DFT results

compound	space group	method	total magnetic moment per atom [μB per atom]
TiVGe	P4/nmm	DFT-r2SCAN	0.00
Hg3Ga2Sn6I14Br2Cl8	P-1	DFT-r2SCAN	0.00
Sc3Se4	Cmmm	DFT-r2SCAN	0.00
Sr2CoZrO6	Fm-3m	r2SCAN+U	0.00